Compound & Space group & System & Theory & Remark & Result \\
\hline
La2PtGa & P21/m & - & r2SCAN & - & resistivity × MFP, worst axis 28.3 ×10⁻¹⁶ Ω m² \\
Y2MgCoO6 & P21/c & - & r2SCAN+U & - & modulus of rigidity 78.3 GPa; elastic modulus (E) 205 GPa; Poisson ratio 0.31; theoretical density 5.54 g/cm^3; bulk modulus B 179 GPa; A^U 0.67 \\
P42/mnm TiO2(110) on P-3m1 SnSe2(0001) & - & - & r2SCAN+rVV10 & - & work of separation 0.283 J/m²; shortest interatomic distance across the interface 3.05 Å; interfacial dipole shift -0.139 eV \\
La3BiTe3 & R-3 & - & r2SCAN+SOC & The undoped crystal's own electrons and holes change the coefficient by 10 μV/K or more up to 10¹⁹ per cm³ at 600 K and up to 10²⁰ at 900 K, and the second set's often at heavier doping and lower temperature too. Those values, of which some even have their sign reversed, hang on the gap, and on giving electrons and holes the same relaxation time. r2SCAN usually makes a gap too narrow. HSE06 gives these bands a gap of 0.49 eV & undoped electrical conductivity over relaxation time at 300 K 0.0015 ×10¹⁸ per Ω m s; undoped electrical conductivity over relaxation time at 600 K 0.15 ×10¹⁸ per Ω m s; undoped electrical conductivity over relaxation time at 900 K 0.81 ×10¹⁸ per Ω m s \\
diamond cubic Si & Fd-3m & (Bi_{Si} + Ge_{Si}) complex & HSE06 & - & Eb for (Bi_{Si}-Ge_{Si})^+ formed from Bi_{Si}^+ + Ge_{Si}^0 (isolated defects minus complex) 0.03 eV \\
Ag2VF7 & C2/c & - & r2SCAN & - & formation energy -2.22 eV per atom \\
LaNiBN & P4/nmm & (001) surface, ending in N over La & r2SCAN & - & work function Φ 2.11 eV \\
YIn2GaO6 & P-6m2 & - & r2SCAN & - & wavenumber of the lowest-lying optical phonon at the Brillouin zone centre (negative if imaginary) -49.36 cm⁻¹ \\
LaSb & P4/mmm & - & r2SCAN+rVV10 & - & ε2^inter(0.5 eV) 35; ε2^inter(0.75 eV) 25; ε2^inter(1 eV) 23; ε2^inter(1.25 eV) 12; ε2^inter(1.5 eV) 13; ε2^inter(2 eV) 16 \\
mullite-type Bi2Ga2Al2O9 & - & - & r2SCAN & - & energy offset between the first and second valence bands 0.00 eV \\
NiAsS & P213 & - & r2SCAN & - & Fermi-level density of states 0.50 per eV per atom \\
alpha-GeSe & - & under biaxial strain of -1.5% in the (001) plane & vdW-DF-cx & - & wavenumber of the lowest-lying optical phonon at the Brillouin zone centre (negative if imaginary) 51.05 cm⁻¹ \\
BaGeTeO6 & P312 & - & HSE06 & - & computed smallest direct band-gap energy Eg,dir 5.19 eV; computed energy gap including spin-orbit interaction 5.02 eV; computed direct band gap with SOC 5.17 eV \\
Fe-Ni-Hf-B amorphous alloy (39 at.% Ni, 11 at.% Hf and 10 at.% B, balance Fe) & - & - & r2SCAN & a learned potential made the glass & mass per unit volume 9.28 g/cm^3 \\
CaLa2Zn6 & P6/mmm & +0.75% uniaxial strain along [0001] & r2SCAN & - & unit-cell parameter a 7.825 Å; c lattice constant 3.827 Å; theoretical density 5.811 g/cm^3; nearest-neighbor distance averaged over all atoms 2.791 Å; smallest first-neighbour distance of calcium 3.204 Å; distance from calcium to the furthest atom in its first coordination sphere 3.204 Å \\
CoPtSnO6 & P42nm & - & r2SCAN+U & - & computed energy gap including spin-orbit interaction 0.00 eV \\